Computed values

Crystal; Symmetry; Method; Result
Cs2NaSbCl6 double perovskite; Fm-3m; DFT-LDA; "unit cell volume 1141 Å³; number of atoms in the cell 40; volume per atom 28.52 Å³"
GaV3Nb2; R-3m; r2SCAN meta-GGA; "unit cell volume (hexagonal axes) 825.1 Å³; number of atoms in the cell 54"
AlNiZr; P-62m; r2SCAN meta-GGA; unit cell volume (Z = 3) 142.6 Å³
Sn2NiMgH6; Amm2; rev-vdW-DF2; "unit cell volume (20 atoms) 246.6 Å³; volume per atom 12.33 Å³"
Mg2ZrIn3; Cmmm; r2SCAN meta-GGA; "unit cell volume 260.5 Å³; number of formula units Z 2"
zinc-blende InAs; F-43m; r2SCAN meta-GGA; unit cell volume (Z = 4) 227.9 Å³
SnSiC2; P6_3mc; PET-OMat-S (machine-learned potential); "unit cell volume 107.0 Å³; number of formula units Z 2"
Cd2LiBr2Cl3; P3m1; r2SCAN+D4; unit cell volume (8 atoms) 206.9 Å³
YRu3Si2; P6/mmm; PET-MAD-S 1.6 (machine-learned potential); "unit cell volume (Z = 1) 95.14 Å³; volume per atom 15.86 Å³"
Pb4SrBaTe6; C2/m; HSE06 hybrid DFT; "unit cell volume 881.3 Å³; number of formula units Z 2"
SnSr; Cmcm; DFT (PBE); "unit cell volume (8 atoms) 282.5 Å³; volume per atom 35.31 Å³"
Ge2S3; Pnma; r2SCAN+rVV10; "unit cell volume 414.0 Å³; number of atoms in the cell 20"